DFT results

Within DFT-r2SCAN, Y₅As₂O₁₀Br [C2/m, #12] is found to have an E above hull of 3 meV per atom, a cohesive energy per atom of 6.22 eV atom⁻¹ and a density of 5.27 g cm⁻³.
Neutral v_Au (next to 4 Al and 8 Pd) in Pd₄Au₃Al [I4/mmm, #139] (supercell size: 32 atoms) was studied in DFT-PBEsol, where its DOS near EF (about ±0.4 eV) equals 0.426 states/eV per atom.